NaCdBS3 (Cc) | DFT (r2SCAN) | unit cell volume: 498.5 Å³ | number of atoms in the cell: 24
PbSiP2 (I-42d) | DFT (PBEsol) | volume of the unit cell: 348.5 Å³ | number of formula units Z: 4
orthorhombic GeTiO$_4$ (#65) | DFT (PBEsol) | volume of the conventional unit cell (Z = 2): 119.1 Å³
hexagonal InAu$_2$Sb (#187) | DFT (PBE) | unit cell volume: 94.41 Å³ | number of atoms in the cell: 4